crystal & symmetry & case & theory & result \\
\hline
Ag2 Hg1 S2 Sn1 Te2 & C2, monoclinic & V$_{\mathrm{Hg}}$ center, in the growth that favours it most & r²SCAN+rVV10 with HSE06 band edges & defect formation energy at mid-gap 0.96 eV \\
MgRh2PtB & P4/mmm & - & r2SCAN & spectral extent of optical hyperbolicity 0.00 eV; average interband dielectric loss factor ε″ over the 800–2500 nm band 22 \\
U-Co-Sn compound U$_2$Co$_2$Sn & P4/mbm, tetragonal & - & PBEsol & N(E) within ~0.2 eV of E$_F$ 1.799 states/eV per atom; spin polarisation in the vicinity of the Fermi level 55.17 %; highest spin moment of any atom 0.724 Bohr magnetons \\
LiRaCuF6 & P312 & - & r2SCAN & energy separation to the next valence band of the same spin 0.00 eV \\